Computed values

r2SCAN shifted to the HSE06 gap run on Li2CdSiS4 [I-4, No. 82] finished: refractive index for 589 nm light polarised normal to the c axis = 2.17, refractive index along the c axis at 589 nm = 2.19
r²SCAN run on MgZr5Al3 [P6_3/mcm, No. 193] finished: cell volume per atom = 20 Å3/atom
r2SCAN+rVV10 run on Ga2Te3 [Imm2, No. 44], calculated at 300 K finished: κph = 4.0 W/(m K), lattice thermal conductivity without isotope scattering = 4.1 W/(m K), lattice thermal conductivity κL for 100 nm grains = 2.8 W/(m K), thermal diffusivity of the lattice = 3.1 mm²/s, constant-volume heat capacity = 1.27 MJ/(m³ K), anharmonic phonon linewidth as a percentage of phonon frequency (weighted by heat capacity) = 1.2; vs experiment: Ga2Te3 (α, F-43m): thermal conductivity 0.47 W/(m K) (300 K)
r²SCAN run on Tb2(CN2)3 [R-3c, No. 167] finished: calculated density = 4.01 g/cm3, energy relative to competing phases = 19 meV/atom
r2SCAN+U run on SrMnO4 [P21/c] finished: E_hull = 110 meV/atom, calculated density = 4.02 g/cm3
HSE06 run on ordered GeSe0.5Te0.5, nanosheet finished: calculated direct gap Eg,dir = 1.662 eV
r²SCAN run on La2Cu4AlGe3 [P-4m2, No. 115] (remark: metallic, and in good metals electrons carry most of the heat) finished: bulk-to-shear modulus ratio = 1.74, longitudinal acoustic velocity = 4.99 km s⁻¹, vt = 2.85 km s⁻¹, mean acoustic wave velocity = 3.16 km s⁻¹, TD = 359 K, amorphous limit of the lattice thermal conductivity = 0.86 W/(m K)
HSEsol run on MgAl4Te7 [C2] finished: εs = 9
MACE-MPA-0 (machine-learned potential) run on Co6NiPt [P4/mmm, No. 123], 1:1 superlattice finished: cell volume per atom = 12 Å3/atom
r²SCAN run on Sr3Zn3Ga2 [Cmcm] finished: elastic shear modulus = 24.2 GPa, E-modulus = 59.1 GPa, Poisson ratio = 0.22, calculated density = 4.89 g/cm3, inverse volume compressibility = 34.6 GPa, universal anisotropy = 0.24
r²SCAN run on Cs2O2 [Immm], (011) surface finished: surface energy σ = 0.1 J/m²
r²SCAN run on Ni8Zn [I4/mmm, No. 139] finished: average Bader volume per Ni atom = 10.8 Å3, average Bader volume per Zn atom = 10.3 Å3
r²SCAN run on Sr2Ca4La [P3m1, No. 156] finished: largest spin magnetic moment in an atom-centered sphere = 0.27 μ_B
r2SCAN+U+rVV10 run on KCdMnBr5 [C2/c, No. 15] finished: effective mass of electrons = 0.50 m₀
HSE06 run on trirutile-type MgTa2O6, substitutional W impurity at the Ta site finished: donor level (+1/0) above Ev = 3.09 eV, donor level (+1/0) below Ec = 1.32 eV, acceptor level (0/-1) above Ev = 3.79 eV, acceptor level (0/-1) below Ec = 0.62 eV, double acceptor level (-1/-2) above Ev = 3.93 eV, double acceptor level (-1/-2) below Ec = 0.47 eV
r²SCAN run on barite (BaSO4), calculated at 300 K finished: median group velocity of heat-carrying phonons = 2.0 km s⁻¹